1. defect chalcopyrite zinc gallium selenide, gap: HSE06, wavelength: 2000, thickness: 500: r2SCAN+rVV10 with independent particles and HSE06's gap, at 2000 nm n at 2000 nm 2.61, 2000 nm birefringence 0.003